Calculated properties

We ran DFT-r2SCAN on HfSc$_{2}$PdCu$_{2}$Zn$_{3}$ (space group Amm2) (-1.5% biaxial strain in the (001) plane) and found that its density of states within about 0.2 eV of the Fermi level is 0.667 states/eV per atom, its energy relative to the unstrained cell is 2.734 meV/atom and its mean in-plane stress, positive in tension is -1.983 GPa.

When TaIr$_{2}$Ni (space group P4/mmm) is calculated with DFT-HSE06, the lowest optical phonon at the zone centre (negative if imaginary) is 121.6 cm⁻¹.

We ran DFT-r2SCAN on Y$_{6}$Pt$_{13}$Ga$_{4}$ (space group Im$\bar{3}$m) and found that its electrons per atom (filled shells, Y 4d) is 2.0, its band centre from the Fermi level (filled shells, Y 4d) is -3.26 eV, its electrons per atom (filled shells, Pt 5d) is 9.0, its band centre from the Fermi level (filled shells, Pt 5d) is -3.70 eV, its electrons per atom (filled shells, Ga 4s) is 1.2 and its band centre from the Fermi level (filled shells, Ga 4s) is -7.70 eV.

We ran DFT-r2SCAN on Mg$_{2}$AgIn (space group P4/mmm) and found that its colour CIELAB (L*) is 92, its colour CIELAB (a*) is -1, its colour CIELAB (b*) is 0.00 and its colour CIELAB (C*) is 1.

When C12H12AgN3O5 (space group P-1) is calculated with r²SCAN+rVV10, the field gradient Vzz (Ag) is 13.9 ×10²¹ V/m² and the field gradient's asymmetry (Ag) is 0.30.

We ran PET-OMAD-S+D3(BJ) (machine-learned potential) on Mg$_{3}$Hg$_{3}$S$_{4}$Se$_{2}$ (space group P3m1) and found that its lowest optical phonon at the zone centre (negative if imaginary) is 15.10 cm⁻¹.

When the oxygen-sulfur pair (O$_{\mathrm{C}}$–S$_{\mathrm{C}}$) in cubic diamond (carbon) is calculated with DFT-r2SCAN, the binding energy (positive if they attract) (O_C(0) + S_C(+2) → O_C–S_C(+2)) is 2.54 eV and the binding energy (positive if they attract) (O_C(0) + S_C(+1) → O_C–S_C(+1)) is 3.73 eV.

When Ba$_{2}$CoSi$_{2}$O$_{7}$ (space group P$\bar{4}$2$_{1}$m) (at 600 K) is calculated with r²SCAN+U, the frequency below which heat is carried (50%) is 41 cm-1 and the frequency below which heat is carried (90%) is 183 cm-1.

We ran r²SCAN+U+rVV10 on Ca$_{2}$FeO$_{3}$Br (space group P4/nmm) and found that its nearest neighbours (Fe–O) is 1.89 Å, its nearest neighbours (Ca–O) is 2.21 Å and its nearest neighbours (Ca–Br) is 3.04 Å.

We ran DFT-r2SCAN on Sr$_{4}$CaNb$_{3}$O$_{12}$ (space group Im$\bar{3}$m) and found that its field gradient Vzz (Sr) is -0.12 ×10²¹ V/m², its field gradient's asymmetry (Sr) is 0.00, its quadrupole coupling size (Sr) is 0.857 MHz, its highest NQR line (Sr) is 0.143 MHz, its field gradient Vzz (Ca) is 0.00 ×10²¹ V/m² and its field gradient Vzz (Nb) is -20.6 ×10²¹ V/m².

We ran DFT-r2SCAN on CuNpF6 (space group I4/m) and found that its energy of formation is -3.12 eV per atom.

When In$_{4}$SnO$_{8}$ (space group C2/m) is calculated with DFT-PBEsol (remark: without LO-TO splitting), the top optical phonon is 683 cm⁻¹.